Calculated properties

At the r²SCAN level, interfacial Se occupying the N site at the Pt(311)/GaN(10$\bar{1}$0) contact (areal density 2.02 × 10¹⁴ cm⁻²) (remark: a lone dopant may differ; an idealized interface; this method failed its lab check on Si and Ge) shows a relative energy (N site in bulk-like GaN vs. main interface site) of 3.10 eV, an energy change on moving the dopant from the main interface site to the N site in the sixth atomic layer on the GaN side of 2.62 eV, an energy to move the dopant from the main interface site to the N site in the third atomic layer of GaN of 1.19 eV and a relative energy when substituting for N in the first GaN atomic layer (main interface site = 0) of 0.00 eV.